Simulation summary

r²SCAN gives Cr2MnAl (P4mm) a site-resolved magnetic moment (Mn) of 3.22 μ_B and a site-resolved magnetic moment (Al) of -0.08 μ_B. r²SCAN+rVV10 predicts that PaHICl (R3m, #160) has a site-resolved magnetic moment (Pa) of 1.18 μ_B and a site-resolved magnetic moment (H) of 0.03 μ_B.